DFT results

1. HfTiFe4 in F-43m: r2SCAN Im ε_inter at ħω = 0.5 eV 21, Im ε_inter at ħω = 0.75 eV 34, Im ε_inter at ħω = 1 eV 38, Im ε_inter at ħω = 1.25 eV 37, Im ε_inter at ħω = 1.5 eV 34, Im ε_inter at ħω = 2 eV 32
2. Ca2Au3InAl4 in P-4m2, neutral point defect In_i, 30-atom host supercell, chemical potentials taken from the elemental phases: r2SCAN E_f 1.31 eV
3. Cd5Hg3S8 in P3m1: r2SCAN lowest optical phonon frequency at Γ (imaginary shown as negative) 15.82 cm-1
4. YScWO6 in P-31c: r2SCAN shifted to the HSE06 gap photon energy at which the direct absorption coefficient reaches 1 μm⁻¹ 4.88 eV, computed absorption edge offset above Eg 0.04 eV, photon energy at which the direct absorption coefficient reaches 10 μm⁻¹ 4.94 eV, α_dir(589 nm) 0.00 per μm, ideal solar cell efficiency for a 0.5 μm thick absorber with direct absorption only 0.0 %
5. Ag3Zn4F12 in Im-3: HSE06 computed spin-resolved band gap (one channel) 4.43 eV
6. Co2PaO6 in P-31m: r2SCAN+U electron effective mass for density of states calculations 13 m0, conduction-band effective DOS at 300 K 1.2e+21 cm^-3, ΔE to next CB (same spin) 0.00 eV, mh* 2.7 m0, valence-band density-of-states effective mass 3.4 m0, 300 K effective density of valence-band states NV 1.5e+20 cm^-3
7. ZnMo2O4(110) in Ima2: r2SCAN non-dissociative NH3 adsorption energy with the r2SCAN functional -1.59 eV
8. orthorhombic CuGeO3, uniaxial strain ε = -1% along [010]: CHGNet 0.3.0+D3(BJ) (machine-learned potential) (remark: not the ground state) lowest optical phonon frequency at Γ (imaginary shown as negative) 43.55 cm-1
9. Dy6Co2Al in Immm: r2SCAN (remark: 4f moments left out) log-log slope of magnetic moment versus volume 7.40, modulus of hydrostatic compression 54.9 GPa
10. BaSe3 in P21212: r2SCAN+rVV10 Ba 5p orbital occupancy per atom 6.0, centre of gravity of the occupied Ba 5p states with respect to the top of the valence band -12.89 eV, Se 4p orbital occupancy per atom 4.5, centre of gravity of the occupied Se 4p states with respect to the top of the valence band -2.63 eV
11. RbDyS2 in R-3m: r2SCAN+rVV10 and r2SCAN Fröhlich coupling constant α for electrons 1.96, polaron binding energy E_pol (electron) 69 meV, electron effective mass including polaronic renormalisation 0.80 m0, hole Fröhlich coupling constant 2.34, hole polaron binding energy 83 meV, polaron effective mass mp* (holes) 1.3 m0
12. AgGeTeO6 in C2/c: r2SCAN mean atoms-in-molecules (AIM) charge on Ag 1.16 e, mean atoms-in-molecules (AIM) charge on Ge 2.54 e, mean atoms-in-molecules (AIM) charge on Te 3.41 e, mean atoms-in-molecules (AIM) charge on O -1.18 e